Computed values

We ran DFT-r2SCAN on La2GeSi2 (No. 12) and found that its unit cell volume (Z = 4) is 484.2 Å³.